Computed values

- rock-salt RbBr (space group Fm-3m): GGA-PBEsol volume of the conventional unit cell (8 atoms) 320.3 Å³
- Y$_{2}$CoFeCSi$_{2}$ (space group Cm): GGA-PBEsol volume of the conventional unit cell (Z = 2) 208.3 Å³
- La4Cu6MnS10 (space group P-1): optB86b-vdW volume of the conventional unit cell 399.6 Å³, number of atoms in the cell 21
- CsCl-type YbAg: r²SCAN volume of the conventional unit cell 47.32 Å³, number of formula units Z 1, volume per atom 23.66 Å³
- LiYIn2 (space group Fm-3m): r²SCAN volume of the conventional unit cell 378.1 Å³, number of atoms in the cell 16, volume per atom 23.63 Å³
- rock-salt PbSe (space group Fm-3m): GFN1-xTB (tight binding) volume of the conventional unit cell 207.8 Å³, number of atoms in the cell 8
- PtCuAl$_{6}$ (space group P4/mmm): EAM (force field) volume of the conventional unit cell (Z = 1) 122.0 Å³, volume per atom 15.25 Å³
- La$_{2}$Rh$_{4}$FeAs$_{3}$ (space group P-4m2): PET-OMat-S (machine-learned potential) volume of the conventional unit cell 184.6 Å³, number of formula units Z 1